Calculated properties

LaCo2In2B in P4/mmm / PBEsol+DMFT / electronic heat capacity coefficient γ 34.038 mJ/(mol K²)
FeB-type titanium monosilicide (TiSi) / PBEsol+DMFT / electronic heat capacity coefficient γ 1.340 mJ/(mol K²)
C1 Hf3 N3 Ti1 in Pmmm / PBEsol+DMFT / electronic heat capacity coefficient γ 8.232 mJ/(mol K²)
Ti2PdCu2Zn2 in R-3m, (10-11) surface, 7.2 Å film / PBEsol+DMFT / electronic heat capacity coefficient γ 14.343 mJ/(mol K²)
Ti-Au compound TiAu<sub>4</sub> in I4/m / PBEsol+DMFT / electronic heat capacity coefficient γ 8.245 mJ/(mol K²)
Ge1 Ni2 Si1 Sr1 in Fmm2 / PBEsol+DMFT / electronic heat capacity coefficient γ 8.080 mJ/(mol K²)
C3 Cr2 N1 Ti2 in R-3m / PBEsol+DMFT / electronic heat capacity coefficient γ 13.072 mJ/(mol K²)
ZrFe2Sb in P63/mmc / PBEsol+DMFT (remark: not the ground state) / electronic heat capacity coefficient γ 50.00 mJ/(mol K²)